DFT results

r2SCAN+rVV10 predicts that Rb3Pa2S5Cl2 [I4/mmm] has an E_hull of 64 meV atom⁻¹, a cohesive energy E_c of 4.79 eV/atom, a N(E_F) of 0.93 per eV per atom, a band-structure Sommerfeld coefficient γ_band of 26.3 mJ/(mol K²), a crystal density of 4.18 g/cm3 and an E_form (SOC) of -1.946 eV/atom.
r²SCAN gives Cu4GaAl [C2/m] an E_hull of 36 meV atom⁻¹, a cohesive energy E_c of 3.81 eV/atom, a N(E_F) of 0.22 per eV per atom, a band-structure Sommerfeld coefficient γ_band of 3.06 mJ/(mol K²) and a crystal density of 7.84 g/cm3.
r²SCAN gives CaZnGa [P-6m2] an E_hull of 23 meV atom⁻¹, a cohesive energy E_c of 2.60 eV/atom, a N(E_F) of 0.38 per eV per atom, a band-structure Sommerfeld coefficient γ_band of 2.64 mJ/(mol K²) and a crystal density of 4.59 g/cm3.
r²SCAN predicts that Mn3Al5 [I4/mmm] has an E_hull of 0.0 meV atom⁻¹, a cohesive energy E_c of 3.74 eV/atom, a N(E_F) of 0.29 per eV per atom, a band-structure Sommerfeld coefficient γ_band of 5.36 mJ/(mol K²) and a crystal density of 4.42 g/cm3.
r²SCAN predicts that double perovskite LiLa2NbO6 has a heat capacity at constant volume (50 K) of 37 J/(mol K), a heat capacity at constant volume (100 K) of 91 J/(mol K), a heat capacity at constant volume (200 K) of 165 J/(mol K), a heat capacity at constant volume (298 K) of 201 J/(mol K), a heat capacity at constant volume (600 K) of 235 J/(mol K) and a heat capacity at constant volume (1000 K) of 244 J/(mol K).
PBEsol+DMFT predicts that RuAl2 [I4/mmm] (-2.25% uniaxial strain along [110]) has a Sommerfeld constant of 0.537 mJ/(mol K²).
r²SCAN gives Sc2Mn4Fe3C3 [C2/c] an E_hull of 68 meV atom⁻¹, a cohesive energy E_c of 5.01 eV/atom, a N(E_F) of 0.46 per eV per atom, a band-structure Sommerfeld coefficient γ_band of 13.1 mJ/(mol K²) and a crystal density of 6.05 g/cm3.
r²SCAN gives BaCaPb [Pnma] a vib. entropy (50 K) of 32.1 J/(mol K), a vib. entropy (100 K) of 70.5 J/(mol K), a vib. entropy (200 K) of 117.9 J/(mol K), a vib. entropy (298 K) of 147.0 J/(mol K), a vib. entropy (600 K) of 198.6 J/(mol K) and a vib. entropy (1000 K) of 236.7 J/(mol K).
PBEsol+DMFT predicts that the (0001) surface plane of Pd3In [P63/mmc] (11.3 Å film) has a Sommerfeld constant of 3.876 mJ/(mol K²).
r²SCAN predicts that PdHg [P213] has an E_hull of 74 meV atom⁻¹, a cohesive energy E_c of 2.43 eV/atom, a N(E_F) of 0.41 per eV per atom, a band-structure Sommerfeld coefficient γ_band of 1.94 mJ/(mol K²), a crystal density of 14.08 g/cm3 and an E_form (SOC) of -0.180 eV/atom. Experiment gives PdHg (P4/mmm) a formation enthalpy of -11.3 kcal/mol. Experiment gives PdHg (potarite, P4/mmm) a density of 14.88 g/cm³ (measured on natural mineral).
PBEsol+DMFT predicts that LaNi2S4 [I41/a] has a Sommerfeld constant of 48.853 mJ/(mol K²).
r2SCAN, harmonic gives Heusler Co2ZnGe a r2SCAN ratio of the top to the bottom of the first phonon gap (1 if gapless) of 1, a r2SCAN ZPE of 35.5 meV atom⁻¹ and a r2SCAN vibrational entropy at 298 K of 116.8 J/(mol K).
r²SCAN gives CaLa5Ga6 [Cmmm] an E_hull of 77 meV atom⁻¹, a cohesive energy E_c of 3.83 eV/atom, a N(E_F) of 0.53 per eV per atom, a band-structure Sommerfeld coefficient γ_band of 15.1 mJ/(mol K²) and a crystal density of 6.04 g/cm3.
PET-MAD, harmonic, at constant volume, on a structure that the potential relaxed and DFT didn't predicts that Mg6As [Pmmn] has a harmonic heat capacity at 298 K by a learned potential of 162.4 J/(mol K).
r²SCAN predicts that Ce5Rh4 [Pnma] has an E_hull of 11 meV atom⁻¹, a cohesive energy E_c of 5.33 eV/atom, a N(E_F) of 1.56 per eV per atom, a band-structure Sommerfeld coefficient γ_band of 33.21 mJ/(mol K²) and a crystal density of 8.89 g/cm3. As measured, it has a Sommerfeld coefficient of 450 mJ/(mol K²) (from above the ordering temperature).
PBEsol+DMFT predicts that CrB4 [Pnnm] has a Sommerfeld constant of 1.275 mJ/(mol K²).